First-principles data

Compound	Theory	Interface energy [J/m²]
HfSi2 on AlGaAs2 (110)	r2SCAN	0.92
TiS on 4H-SiC (0001)	r2SCAN	1.23
Ir on Ge(110)	r2SCAN	0.48
CoGa3 on c-BN (110)	r2SCAN	3.57
TaNi2Ga on SiGe (001)	r2SCAN	0.35
Zr2Ni on Si (001)	r2SCAN	-0.94
VB2 on Si(110)	r2SCAN	1.21
ScPt3 on Si (001)	r2SCAN	-0.03